Computed values

V2As24O41 in P222, (110)-oriented surface
functional: r2SCAN
remark: perhaps lowered by a distortion
surface energy per unit area: 0.0 J/m^2

BiScGaO4 in R-3m, (01-15)-oriented surface
functional: r2SCAN
surface energy per unit area: 0.6 J/m^2